{"compound": "C6H4CuN5", "space_group": "P-1", "method": "r2SCAN + spin-orbit coupling", "remark": "The holes are so heavy that they may hop rather than move in bands, which the calculation assumes", "undoped Seebeck coefficient (best conducting, 900 K) [μV/K]": 23, "undoped Seebeck coefficient (second, 900 K) [μV/K]": -401, "undoped Seebeck coefficient (third, 900 K) [μV/K]": -271}